DFT results

When Ta5As2P3 (No. 187) is calculated with LDA, the unit cell volume (10 atoms) is 158.9 Å³.
When Ge2SSe (Pmn21) is calculated with rev-vdW-DF2, the unit cell volume is 178.4 Å³, the number of formula units Z is 2 and the volume per atom is 22.31 Å³.
We ran r²SCAN+rVV10 on Sc2Te3 (No. 167) and found that its unit cell volume (hexagonal axes, 30 atoms) is 902.1 Å³.
When CsTlO2 (No. 166) is calculated with r²SCAN+D4, the unit cell volume (hexagonal axes) is 218.0 Å³, the number of formula units Z is 3 and the volume per atom is 18.17 Å³.
When Th2COTe (No. 156) is calculated with r²SCAN+rVV10, the unit cell volume is 111.2 Å³ and the number of atoms in the cell is 5.
When CaLaPtSi (No. 6) is calculated with GGA-PBEsol, the unit cell volume is 194.0 Å³ and the number of formula units Z is 2.
When OsGe2 (C2/m) is calculated with AM05, the unit cell volume is 184.8 Å³ and the number of formula units Z is 4.
When Cs4NaAg3F12 (No. 139) is calculated with r²SCAN, the unit cell volume (40 atoms) is 700.0 Å³.
When BaMgGe (Pnma) is calculated with GGA-PBE, the unit cell volume (12 atoms) is 346.3 Å³ and the volume per atom is 28.86 Å³.
When Sr5Mn14B6C4 (No. 69) is calculated with GGA-PBE, the unit cell volume is 1440 Å³ and the number of formula units Z is 4.
When Zr7P4O8 (No. 2) is calculated with GGA-PBEsol, the unit cell volume (Z = 1) is 299.5 Å³.
When AcVO4 (I41/amd) is calculated with r²SCAN+U, the unit cell volume (Z = 4) is 392.4 Å³ and the volume per atom is 16.35 Å³.
We ran r²SCAN on InAl3As4 (No. 215) and found that its unit cell volume is 193.0 Å³ and its number of atoms in the cell is 8.
When AmTe2O5Br (I4/mmm) is calculated with r²SCAN+rVV10, the unit cell volume (Z = 4) is 539.6 Å³.
We ran GGA-PBE on Be(HCO2)2 (No. 122) and found that its unit cell volume is 859.3 Å³, its number of atoms in the cell is 36 and its volume per atom is 23.87 Å³.
We ran GGA-PBEsol on YRh2Ge2 (No. 139) and found that its unit cell volume is 170.7 Å³ and its number of formula units Z is 2.
When Ga2Bi2S5 (P-3m1) is calculated with r²SCAN+rVV10, the unit cell volume is 200.8 Å³, the number of atoms in the cell is 9 and the volume per atom is 22.31 Å³.
We ran GGA-PBEsol on diamond cubic Si (Fd-3m) and found that its unit cell volume is 160.3 Å³ and its number of atoms in the cell is 8.
We ran LDA on La4Mg3Ga (No. 166) and found that its unit cell volume (hexagonal axes) is 659.0 Å³ and its number of formula units Z is 3.
When NiCuAl2 (No. 8) is calculated with GGA-PBE, the unit cell volume (Z = 2) is 102.9 Å³.
When Sr5Hg7Ti12O36 (No. 71) is calculated with r²SCAN, the unit cell volume (Z = 2) is 1390 Å³.
We ran HSE06 on Ba2ZrMoO6 (No. 123) and found that its unit cell volume (20 atoms) is 280.4 Å³.
We ran r²SCAN+rVV10 on LiFe2RuO6 (No. 146) and found that its unit cell volume (hexagonal axes) is 293.4 Å³ and its number of atoms in the cell is 30.
We ran r²SCAN on zincblende InP (No. 216) and found that its unit cell volume is 205.8 Å³ and its number of atoms in the cell is 8.